Simulation summary

Compound & Symmetry & Theory & Result \\
\hline
La₂ScAg & I4/mmm, tetragonal & PET-OMat-S (machine-learned potential) & cell volume 461.9 Å³; number of formula units Z 4 \\
BS & Fm3̄m, cubic & LDA & cell volume V 81.00 Å³; number of atoms in the cell 8 \\